Computed values

Crystal & Space group & Case & Functional & Average isomer shift relative to InSb [mm/s] \\
\hline
FeRhSb₂Ti₂ & R3m & 121Sb nuclear gamma resonance (NGR) spectrum & DFT-r2SCAN & 2.68 \\